Simulation summary

| compound | space group | method | result |
|---|---|---|---|
| monoclinic C₅H₅CuIN₃O | No. 15 | r2SCAN+SOC | spin splitting ΔEVB 0.00 meV; valence-band spin-splitting coefficient α 0.00 eV Å; conduction band spin-splitting energy 0.00 meV; spin-splitting strength α in the conduction band 0.00 eV Å |
| C13H11ClCuN3 | Cmc21 | r2SCAN+SOC | spin splitting ΔEVB 11 meV; conduction band spin-splitting energy 0.00 meV |